r²SCAN+rVV10 gives Na(HF)2F·H2O [Cc] a unit cell volume (72 atoms) of 694.1 Å³. DFT (PBEsol) gives CdMg$_{2}$O$_{3}$ [No. 131] a unit cell volume of 196.5 Å³ and a number of formula units Z of 2. DFT (r2SCAN) predicts that C40 NbSi2 [P6422] has a unit cell volume (9 atoms) of 131.0 Å³ and a volume per atom of 14.56 Å³. DFT (r2SCAN) gives ZrTa2NbN4 [Cmmm] a unit cell volume of 175.9 Å³, a number of atoms in the cell of 16 and a volume per atom of 10.99 Å³. DFT (PBEsol) predicts that ZnInGaSe2STe [P1] has a unit cell volume (Z = 1) of 182.4 Å³ and a volume per atom of 26.06 Å³. r²SCAN+rVV10 gives SnInYBr$_{6}$ [No. 149] a unit cell volume of 324.9 Å³ and a number of formula units Z of 1. DFT (PBEsol) predicts that AlGa$_{5}$As$_{6}$ [No. 146] has a unit cell volume (hexagonal axes, Z = 3) of 818.7 Å³ and a volume per atom of 22.74 Å³. PET-OMat-S (machine-learned potential) gives ordered Sn$_{0.125}$Ge$_{0.125}$Si$_{0.75}$ [No. 1] a unit cell volume of 179.7 Å³ and a number of atoms in the cell of 8. PET-OMat-S (machine-learned potential) predicts that BiIn$_{4}$Ag$_{2}$SbTe$_{4}$ [No. 21] has a unit cell volume of 868.2 Å³ and a number of atoms in the cell of 24. rev-vdW-DF2 gives Bi$_{3}$SbS$_{2}$Te$_{4}$ [No. 160] a unit cell volume (hexagonal axes, Z = 3) of 931.3 Å³. r²SCAN+rVV10 predicts that Na3Er2SbTe6 [C2/m] has a unit cell volume of 738.2 Å³, a number of atoms in the cell of 24 and a volume per atom of 30.76 Å³. r²SCAN+D4 gives AgSbSe$_{2}$ [No. 62] a unit cell volume (Z = 4) of 425.8 Å³. DFT (r2SCAN) gives V$_{6}$Ta$_{7}$ [No. 166] a unit cell volume (hexagonal axes, 39 atoms) of 624.0 Å³. DFT (r2SCAN) gives InCuSiS$_{4}$ [No. 82] a unit cell volume of 305.2 Å³, a number of atoms in the cell of 14 and a volume per atom of 21.80 Å³. DFT-LDA gives V$_{2}$SnCGe$_{2}$ [No. 156] a unit cell volume (6 atoms) of 97.20 Å³. BLYP gives α-CaB$_{4}$O$_{7}$ a unit cell volume (96 atoms) of 1016 Å³ and a volume per atom of 10.58 Å³. r²SCAN+rVV10 predicts that CdMg$_{4}$Te$_{5}$ [No. 156] has a unit cell volume of 673.0 Å³ and a number of formula units Z of 2. hybrid DFT (HSE06) predicts that InRu$_{4}$Ti [No. 216] has a unit cell volume of 368.1 Å³, a number of formula units Z of 4 and a volume per atom of 15.34 Å³. HISS gives Pt$_{9}$FeW$_{2}$ [No. 123] a unit cell volume of 179.3 Å³ and a number of formula units Z of 1. MACE-MPA-0 (machine-learned potential) gives AgScO2 [R3m] a unit cell volume (hexagonal axes) of 164.2 Å³ and a number of atoms in the cell of 12. DFT (r2SCAN) gives Mg$_{5}$Si$_{2}$O$_{8}$F$_{2}$ [No. 14] a unit cell volume (Z = 2) of 355.3 Å³. DFT (r2SCAN) predicts that AgMg$_{5}$Y$_{6}$ [No. 65] has a unit cell volume of 649.0 Å³ and a number of atoms in the cell of 24. BEEF-vdW gives LiH [Fm-3m] a unit cell volume (Z = 4) of 65.04 Å³ and a volume per atom of 8.130 Å³. HSE06+D3 predicts that IBr$_{3}$ [No. 2] has a unit cell volume of 311.3 Å³ and a number of atoms in the cell of 8.